DFT-PBEsol gives Be4Al3B4 (beryllium aluminum boride) [I4/mmm] a ΔEf of 0.0 eV atom⁻¹.
hybrid DFT (HSE06) predicts that double perovskite Ba2MnMoO6 [Fm-3m] has a calculated energy gap of 2.5 eV.
r2SCAN+U fit to orders, Monte Carlo predicts that CsMnCl4 (cesium manganese chloride) [R-3] (transition: Curie) has a TC (energy-mapping method) of 188 K.
DFT-PBEsol predicts that Sc2Ti2O7 [Fd-3m] has a polycrystalline shear modulus in the Voigt-Reuss-Hill approximation of 101.2 GPa, a VRH-averaged elastic modulus E of 260.9 GPa, an elastic constant C11 of 384.3 GPa, an elastic constant C12 of 116.2 GPa and an elastic constant C44 of 83.78 GPa.
DFT (r2SCAN) gives Sc3YN (scandium yttrium nitride) [Pm-3m] a lowest Γ-point phonon frequency excluding acoustic modes (imaginary reported as negative) of 161.1 cm⁻¹.
DFT-PBE gives CsVTe3 (cesium vanadium telluride) [P63/mmc] a ΔEf of -0.5 eV atom⁻¹.
DFT-PBEsol gives Zn2SSe [R3m] an εs of 10.
r2SCAN+U predicts that AgTiF6 [P21/c] has a maximum local moment m_max of 0.47 μ_B, a net magnetization of 0.00 T and a lowest energy among non-FM spin configurations, referenced to FM of -65 meV per magnetic atom.
MACE-MPA-0 (machine-learned potential) predicts that TaNbCo6 [P4/mmm] (-1% uniaxial strain along [100]) has an energy relative to the unstrained structure of 0.804 meV per atom and a uniaxial stress (tension positive) of -2.089 GPa.
DFT-PBE gives BaFeO4 (barium iron oxide) [I41/amd] a ρ_calc of 3.95 g/cm³, an energy above the lowest-energy combination of other phases of -68 meV per atom and a cohesion energy of 4.97 eV atom⁻¹.
HSEsol gives K2GeBr6 [Fm-3m] a ΔEf of -1.2 eV atom⁻¹.
r2SCAN+rVV10 gives Th2NF5 [I41/amd] an atomic volume of 14 Å3/atom.
r2SCAN, harmonic gives LaRe4Ge2 (lanthanum rhenium germanide) [Cmmm] (element: Ge) an RMS displacement of Ge along one axis at 298 K (r2SCAN) of 0.063 Å.
DFT-PBEsol predicts that Cd2HgS3 (cadmium mercury sulfide) [P3m1] (under biaxial strain of +2% in the (0001) plane) has a direction-averaged hole mass mh (harmonic mean) of 0.160 m₀, an energy relative to the unstrained structure of 5.879 meV per atom and a mean in-plane stress σ∥ (positive = tensile) of 1.970 GPa.
DFT (LDA) predicts that a sheet of TiSnSe4 (titanium tin selenide) [P2/m] (1-layer slab) has a cleavage energy Ecl of 0.3 J/m².
r2SCAN+U predicts that MnFe2TcO6 (manganese iron technetium oxide) [P-1] has a ΔEf of -1.8 eV atom⁻¹.